Computed values

Within PBE0, Ba on Hf's site next to N on O's site in monoclinic HfO2 [P21/c] (remark: the host may rearrange around Ba_Hf(0)) is found to have a pair binding energy for Ba_Hf⁰ + N_O²⁺ ⇌ (Ba_Hf–N_O)²⁺ (isolated defects minus complex) of 3.10 eV.
The Ga_Ge–Ga_Ge pair in rutile germanium dioxide [P4_2/mnm] was studied in r2SCAN, where its pair binding energy for Ga_Ge⁻ + Ga_Ge⁻ ⇌ (Ga_Ge–Ga_Ge)²⁻ (isolated defects minus complex) equals -0.37 eV.